First-principles data

When Ag2Cu2O3 [I41/amd] is calculated with r²SCAN+U, the conventional cell volume is 371.3 Å³, the number of atoms in the cell is 28 and the volume per atom is 13.26 Å³.